First-principles data

Calculations on the iron boride FeB (#63) (+4.5% shear strain between [100] and [001]) with HSE06 (remark: doubtful: the cells may be in different spin or electronic states, so their differences needn't come from the stated change) yield a net spin moment of 1.40 μB per atom. As measured, unstrained FeB (FeB type, Pnma) has a saturation moment per atom of 0.56 μB (bulk magnetic measurements). With r2SCAN, we obtain for LiBaHgF6 (P312) a net spin moment of 0.11 μB per atom. Calculations on YTaRu3OsSn2 (Pmm2) with r2SCAN yield a net spin moment of 0.00 μB per atom. With r2SCAN, we obtain for the palladium germanide Pd₂₅Ge₉ (#147) a net spin moment of 0.00 μB per atom. With r2SCAN, we obtain for V2Mn3Al (Cmmm) a net spin moment of 0.67 μB per atom. With r2SCAN, we obtain for Co1 P1 Se1 (#31) a net spin moment of 0.00 μB per atom. With r2SCAN, we obtain for Ni9Ge2Si (P4/mmm) a net spin moment of 0.03 μB per atom. Calculations on the lanthanum iridium sulfide La₂IrS₅ (#55) with r2SCAN yield a net spin moment of 0.07 μB per atom. Calculations on Ce3 Ge1 Rb3 S8 (#166) with r²SCAN+rVV10 yield a net spin moment of 0.07 μB per atom. Calculations on Cl4 O1 Tl1 W1 (#12) with r²SCAN+U+rVV10 yield a net spin moment of 0.00 μB per atom. Calculations on K1 P2 Pu1 S7 (#14) with r2SCAN yield a net spin moment of 0.45 μB per atom. With HISS, we obtain for C1 Mn2 Sb1 (#194) (remark: doubtful: it relaxed to a cell whose proportions differ from the given one's by over 8%) a net spin moment of 2.19 μB per atom. Calculations on a slab cut parallel to the (010) plane of Cu3 Ge1 O4 (about 11 Å thick (on the ordered crystal's own axes), with S for the outermost O) with r2SCAN yield a net spin moment of 0.06 μB per atom. Calculations on the barium iridium oxide Ba₁₁Ir₄O₂₄ (#88) with r2SCAN yield a net spin moment of 0.00 μB per atom. Calculations on As2 O6 Ru1 (#136) with r2SCAN (remark: the magnetic order is undecided) yield a net spin moment of 0.00 μB per atom. Calculations on the manganese antimonide MnSb₂ (#58) with HSE06 (remark: doubtful: it relaxed to a cell whose proportions differ from the given one's by over 8%) yield a net spin moment of 1.53 μB per atom.